BiSb3Te6 (space group R-3m), N_{Te}, lattice site 18h, frac. coords 0.16 0.84 0.12, in the growth limit where the defect forms most readily by r²SCAN+rVV10 with HSE06 band edges => defect formation energy at the valence band maximum (q = 0) 3.08 eV, defect formation energy at the valence band maximum (q = -1) 3.08 eV
SrPt2Ga2 (space group I4/mmm) by DFT (r2SCAN) => DOS at EF with SOC 0.34 per eV per atom
Ta7Cr (space group R-3m) by DFT (r2SCAN) => shear modulus of elasticity 70 GPa, Young's modulus 186 GPa
ScAl2CNO (space group R-3m) by vdW-DF-cx (remark: doubtful: it includes the strain energy of another functional's geometry) => E_form -1.79 eV per atom
cubic Ag (100) on tetragonal Ba3TiS5 (001), coincidence cell 2 by r²SCAN+rVV10 => shortest interatomic distance across the interface 2.59 Å, interface dipole 0.627 eV
P42/nmc HfO2(101) on F-43m AgI(110) by r²SCAN+rVV10 => separation work 0.33 J/m², shortest interatomic distance across the interface 2.31 Å, interface dipole -0.33 eV
Ba2CuZn3Ga4 (space group P-4m2) by DFT (r2SCAN) => ρλ along the worst axis 25.7 ×10⁻¹⁶ Ω m²
ErAlGe (space group Cmcm) by DFT (r2SCAN) => elastic stiffness C44 56.2 GPa, elastic stiffness C55 48.8 GPa, elastic stiffness C66 87.3 GPa